First-principles data

MgLaAgSi2 (I-4m2) by DFT-PBEsol => isotropic Poisson ratio (VRH) 0.269, polycrystalline longitudinal sound velocity 5.164 km s⁻¹, polycrystalline transverse sound velocity 2.903 km s⁻¹, Debye temperature from elastic constants 355.6 K
W2NiB2 (Immm) by DFT-r2SCAN => reflectance at 450 nm 49 %, reflectance at 550 nm 54 %, reflectance at 633 nm 52 %, reflectance at 650 nm 52 %